Calculated properties

Crystal & Symmetry & Case & Theory & Result \\
\hline
SnPb5Si2 & I-4 & - & vdW-DF-cx & electronic density of states near the Fermi level (within about 0.4 eV) 0.208 states/eV per atom \\
Rh2CoAl3 & Cmmm & - & DFT (r2SCAN) & electronic density of states near the Fermi level (within about 0.4 eV) 0.370 states/eV per atom \\
Ti5Zn2Al & I4/mmm & niobium on the titanium site (Nb_Ti) (next to 4 Al and 8 Ti), 1 out of 20 & DFT (r2SCAN) & electronic density of states near the Fermi level (within about 0.4 eV) 0.969 states/eV per atom \\
MnO4 & P2/m & spins ferromagnetic & DFT (LDA) & electronic density of states near the Fermi level (within about 0.4 eV) 0.550 states/eV per atom; spin polarization near the Fermi level 37.92 %; maximum local spin moment 1.631 μ_B \\